DFT results

## Li2VPO4F2 (Pnma)
HSE results
volume of the unit cell (Z = 4): 418.8 Å³

## Cs3ClBr2 (P-3m1)
GGA-PBEsol results
unit cell volume: 267.7 Å³
number of atoms in the cell: 6